At the LDA level, CsKGe2H6 (space group Pm) shows a hole mass (harmonic mean over directions) of 1.206 m_e.
According to LDA, C2Cl4N3As (space group Cmcm) (remark: doubtful) has a hole mass (harmonic mean over directions) of 2.035 m_e.